Calculated properties

We ran HSE06+SOC on electrons in KAlSi3O8 in P-1 and found that its thermoelectric power at 600 K and a carrier density of 1e+18 cm⁻³ is -495 μV K⁻¹, its thermoelectric power at 600 K and a carrier density of 1e+19 cm⁻³ is -299 μV K⁻¹ and its thermoelectric power at 600 K and a carrier density of 1e+20 cm⁻³ is -124 μV K⁻¹.
When CB electrons in PbCl2-type barium fluoride is calculated with HSE06+SOC, the thermoelectric power at 600 K and a carrier density of 1e+18 cm⁻³ is -580 μV K⁻¹, the thermoelectric power at 600 K and a carrier density of 1e+19 cm⁻³ is -383 μV K⁻¹, the thermoelectric power at 600 K and a carrier density of 1e+20 cm⁻³ is -196 μV K⁻¹ and the thermoelectric power at 600 K and a carrier density of 1e+21 cm⁻³ is -61 μV K⁻¹.
When monoclinic MgMn2WO6 (magnesium manganese tungsten oxide) in No. 14 (at a temperature of 300 K) is calculated with r²SCAN+U, the median free path ℓ of the phonons that carry heat is 12 nm, the median group velocity v_g of the heat carriers is 2.7 km s⁻¹ and the median relaxation time of heat-carrying phonons is 5.2 ps.
When triclinic Rb2CuCoBr6 (rubidium copper cobalt bromide) in No. 2 is calculated with r²SCAN+U+rVV10 shifted to the HSE06 gap, the calculated absorption onset relative to the band gap is 0.24 eV, the E_onset (direct absorption, α = 10/μm) is 1.88 eV, the direct absorption coefficient at 589 nm is 17 per μm and the ideal solar cell efficiency for a 0.5 μm thick absorber with direct absorption only is 23.2 %.
When Ca on La's site in Ca2LaNbO6 in Pc is calculated with r²SCAN with HSE06 band edges, the ZPL of the conduction-band-to-defect transition (initial charge state 0) is 4.08 eV, the relaxation energy for electron capture in charge state 0 is 1.48 eV, the average phonon energy ⟨ħω⟩ for electron trapping at a defect of charge 0 is 51 meV, the HR factor S, lower limit (e⁻ capture, charge state 0) is 29.2, the classical ΔE_b for nonradiative electron capture at charge 0 is 1.15 eV and the photoluminescence peak energy for radiative recombination of a conduction-band electron with the defect in charge state 0 is 2.60 eV.
We ran r2SCAN on tetragonal Y2CrAuC (yttrium chromium gold carbide) in No. 123 and found that its bulk modulus K is 105 GPa.
When the O-Al pair (O_N–Al_Si) in β-silicon nitride is calculated with PBE0, the binding energy E_b (isolated defects minus complex) for Al_Si⁻¹ + O_N⁺¹ → (Al_Si-O_N)⁰ is 1.34 eV.
When an I-on-Se substitution (I_Se) in tetragonal GdCuOSe in No. 129 (site fraction 1/8) is calculated with r2SCAN, the calculated largest energy gap near the Fermi level is 0.953 eV and the calculated E_LUMO − E_HOMO is 0.000 eV.